- YBiSe3 in R3m: r²SCAN and r²SCAN+rVV10 (remark: signs depend on the cell's orientation) Pockels coefficient (r33) 15.8 pm/V, Pockels coefficient (r22) -9.03 pm/V, Pockels coefficient (r51) -7.93 pm/V, Pockels coefficient (r13) -0.46 pm/V
- Mg2HgZn2Se5 in I-4m2: r²SCAN and r²SCAN+rVV10 (remark: signs depend on the cell's orientation) Pockels coefficient (r51) 6.20 pm/V, Pockels coefficient (r13) 3.24 pm/V